DFT results

HSE run on UNiGa [P6̄2m] (remark: doubtful: it relaxed to a cell whose proportions differ from the given one's by over 8%; other calculations of this phase find no net moment) finished: magnetic moment = 2.16 μB/formula unit
r²SCAN run on TaOsSb₃ [P4̄c2] finished: net moment per formula unit = 0.00 μB
GGA-PBE run on Fe₂Pt₃Ni₃ [P4mm] (remark: another spin order may be lower) finished: net magnetic moment per formula unit = 9.28 μB
r²SCAN run on CoCu₃ [I4/mmm] (remark: another spin order may be lower) finished: net moment = 1.82 μB per formula unit
r²SCAN+rVV10 run on CaV2O6 [C2/m] finished: total spin moment per formula unit = 0.00 μB
r²SCAN run on LiScTiO₄ [Cmcm] finished: net moment = 0.00 μB/formula unit
GGA-PBEsol run on InCrO3 [Pnma] (remark: not the ground state) finished: total spin moment per formula unit = 3.00 μB
r²SCAN run on Na₂AuP [Cmcm] finished: total spin moment = 0.00 μB/formula unit
PBEsol+SOC run on Mn₂InAl [P4/mmm] (remark: another spin order may be lower) finished: total magnetic moment = 4.80 μB per formula unit
r²SCAN run on Hf₂CrZn [P4/mmm] finished: total spin moment = 1.49 μB per formula unit
HSE run on TaSbO₅ [P2₁/c] finished: magnetic moment = 0.00 μB/formula unit
r²SCAN run on ScW2Rh [P4mm] finished: total magnetic moment = 0.00 μB per formula unit
HISS run on manganese germanium nitride (MnGeN₂) [P6₃/mmc] (remark: another spin order may be lower) finished: magnetic moment per formula unit = 3.02 μB
r²SCAN+U run on Sr3MnTa2O9 [P-3m1] finished: total spin moment = 0.00 μB per formula unit
HSE06+D3 run on ZrAsS [Immm] finished: magnetic moment = 0.00 μB/formula unit
r²SCAN run on LaY₂B₆ [P6/mmm] finished: total spin moment per formula unit = 0.00 μB